DFT results

Formula & Symmetry & Case & Method & Result \\
\hline
wurtzite ZnS & P63mc & +1% uniaxial strain along [0001] & AM05 & lowest zone-center optical phonon frequency (negative if imaginary) 73.29 cm⁻¹ \\
BaCN2 & I4/mcm & - & HSE06 & ε(0) 12.8 \\
MgSbI2 & P-3m1 & - & rev-vdW-DF2 & total magnetic moment per atom 0.00 Bohr magnetons per atom \\
Fr$_4$SnTe$_2$Se & Cm, #8 & - & HSE06 & calculated minimum direct band gap 2.50 eV \\